DFT results

[optPBE-vdW] Pd4Co3Fe2 (space group C2/m): total magnetic moment per atom = 1.35 μ_B/atom
[r2SCAN] Zn2Pd3Nb(100) surface (space group P4/mmm), outermost layer a half-occupied layer of Pd, subsurface NbZn2: E_surf = 1.98 J m⁻²
[LDA] Sn2Ag2La(100) surface (space group I4/mmm), film thickness 4.5 Å: work function φ = 4.30 eV
[r2SCAN] lanthanum tantalum oxynitride(010) surface (space group Fmmm), outermost layer La2N2, subsurface O, from the bulk band edges: surface electron affinity χ = 1.61 eV
[r²SCAN+U] RuCo2Sr3O9 (space group P1): density of states at the Fermi energy = 0.39 per eV per atom
[r2SCAN] L12 Pd3Fe: average on-site force constant of Fe = 86 N/m, average on-site force constant of Pd = 147 N/m
[r2SCAN] UCr2Na3Se6 (space group C2/m): magnitude of the Cr spin magnetic moment with spin-orbit coupling = 3.25 Bohr magnetons, magnitude of the U spin magnetic moment with spin-orbit coupling = 2.13 Bohr magnetons, spin contribution to the total magnetic moment with SOC = 8.89 μB per formula unit
[HSE06+SOC] chalcopyrite zinc tin arsenide, electrons: (S²σ/τ)_max at T = 300 K subject to abs(S) ≥ 100 μV/K = 0.83 ×10¹⁰ W/(m K² s)
[r2SCAN] MgBeSn2P4 (space group I-4), at 600 K: median mean free path of heat-carrying phonons = 110 nm, median phonon group velocity (heat-carrying modes) = 2.7 km/s, median relaxation time τ of the heat carriers = 36 ps
[r2SCAN] Mg2SiSe4 (space group Pnma) (remark: without LO-TO splitting): top zone-centre optical mode = 465 cm-1
[r2SCAN] Ga2Zn2Ag3 (space group C2/m): bandwidth of hyperbolic dispersion = 0.00 eV, mean imaginary dielectric constant ε₂ due to interband transitions at wavelengths of 800 to 2500 nm = 49
[PBEsol+DMFT at 600 K with a fixed double counting, paramagnetic] Ti2Cu3TlS5 (space group Cmcm), double counting: fixed, bands: pbesol, kelvin: 600: DMFT mass enhancement = 2.08, Sommerfeld coefficient γ per formula unit from DMFT = 59.3 mJ/(mol K²), largest dynamically screened local magnetic moment along a single axis in the paramagnetic phase (DMFT) = 0.86 Bohr magnetons, maximum instantaneous local moment along a single axis (DMFT) = 1.62 Bohr magnetons
[r²SCAN+SOC] SnBaSi2O6 (space group Cmcm), holes (remark: The holes are so heavy that they may hop rather than move in bands, which the calculation assumes): maximum S²σ/τ at 300 K = 13 ×10¹⁰ W/(m K² s), maximum S²σ/τ at 600 K = 22 ×10¹⁰ W/(m K² s), maximum S²σ/τ at 900 K = 25 ×10¹⁰ W/(m K² s)
[r²SCAN+rVV10 with HSE06 band edges] cubic HfO2 (111) on top of Mg3Nb6O11 (10-10), coincidence cell 2: valence band offset of HfO2 with respect to Mg3Nb6O11 = -3.63 eV, conduction band offset of HfO2 with respect to Mg3Nb6O11 = 0.619 eV
[r2SCAN] Ir2RhMn (space group I-4m2): average Mn Bader charge = 0.97 e, average Rh Bader charge = -0.16 e, average Ir Bader charge = -0.41 e
[r²SCAN+U] UCaNa2F8 (space group I-4m2): energy offset ΔE to the next same-spin valence band = 0.03 eV
[PBEsol] InMnNb (space group P63/mmc): E_f = 0.08 eV per atom
[r²SCAN+rVV10] CaAl2Si2-type Cd2BaAs2: theoretical derivative of the smallest direct gap with respect to ln V = -3.33 eV, bulk modulus of elasticity = 52.9 GPa
[r2SCAN] MgGa8Al2 (space group P-1): bulk resistivity times mean free path along the axis where the product is largest = 9.66 ×10⁻¹⁶ Ω m²
[r2SCAN] ordered Sr0.5Ca0.5Pd5 (space group Pmmm): CIELAB lightness L* = 83, CIELAB a* (+ red, − green) = 1, colour coordinate b* = 4, chroma (C*ab) = 4
[r²SCAN+SOC] Fe4VHf3 (space group P4/mmm): spin magnetization = 0.23 T
[r2SCAN] half-Heusler RuVSb: wavenumber of the most intense Raman band = 195 cm-1, strongest Raman peak area as % of total spectral area = 94, Raman scattering efficiency of the most intense mode = 12000 ×10⁻⁹ per cm per sr, total Raman scattering efficiency = 12000 ×10⁻⁹ per cm per sr, average electronic dielectric constant = 26.71
[HSE06+SOC] In0.5Al0.5As/In0.875Ga0.125P heterojunction on a (001) InP substrate: conduction band offset of In0.875Ga0.125P with respect to In0.5Al0.5As = -0.212 eV, valence band offset of In0.5Al0.5As with respect to In0.875Ga0.125P = 0.128 eV, theoretical band gap Eg of In0.5Al0.5As = 1.429 eV, theoretical band gap Eg of In0.875Ga0.125P = 1.345 eV
[HSE06] PtAgO3 (space group R-3): theoretical band gap = 0.00 eV